Simulation summary

TiTa2Ru (I4/mmm, #139)
functional: r2SCAN
reflectance (450 nm): 56 %
reflectance (550 nm): 54 %
reflectance (633 nm): 55 %
reflectance (650 nm): 56 %

Sc6Zn5 (Immm, #71)
functional: r2SCAN
reflectance (450 nm): 49 %
reflectance (550 nm): 47 %
reflectance (633 nm): 45 %
reflectance (650 nm): 46 %

YZr2 (Cmcm, #63)
functional: r2SCAN
reflectance (450 nm): 57 %
reflectance (550 nm): 60 %
reflectance (633 nm): 60 %
reflectance (650 nm): 59 %

WRu3 (Pm-3m, #221)
functional: r2SCAN
reflectance (450 nm): 66 %
reflectance (550 nm): 67 %
reflectance (633 nm): 67 %
reflectance (650 nm): 67 %

Cs3Ag2HgCl9 (P-3m1, #164)
functional: r²SCAN+rVV10
reflectance (450 nm): 5 %
reflectance (550 nm): 3 %
reflectance (633 nm): 3 %
reflectance (650 nm): 3 %

PrCo2B2C (I4/mmm)
functional: r2SCAN
reflectance (450 nm): 53 %
reflectance (550 nm): 56 %
reflectance (633 nm): 56 %
reflectance (650 nm): 57 %

ScZr5Rh6 (Cmmm, #65)
functional: r2SCAN
reflectance (450 nm): 34 %
reflectance (550 nm): 39 %
reflectance (633 nm): 48 %
reflectance (650 nm): 50 %

Sc3Pt4Al (P4/mmm, #123)
functional: r2SCAN
reflectance (450 nm): 36 %
reflectance (550 nm): 57 %
reflectance (633 nm): 59 %
reflectance (650 nm): 61 %